Computed values

Within HSE06 + SOC, Ca3BN3 in P4/mmm, tetragonal is found to have a undoped Seebeck coefficient (900 K) of -213 μV/K.